DFT results

Calculations on Pb2NaCsI6 in No. 123 with PET-OMat-S+D3(BJ) (machine-learned potential) yield a volume of the unit cell of 507.4 Å³ and a number of formula units Z of 1. Calculations on cubic potassium niobate with HSE06 yield a volume of the unit cell (Z = 1) of 63.10 Å³. Calculations on Ti2WS2Se2Te2 in No. 156 with r²SCAN+rVV10 yield a volume of the unit cell (18 atoms) of 410.4 Å³. With r2SCAN, we obtain for Y2CaO4 in No. 227 a volume of the unit cell of 884.9 Å³ and a number of formula units Z of 8.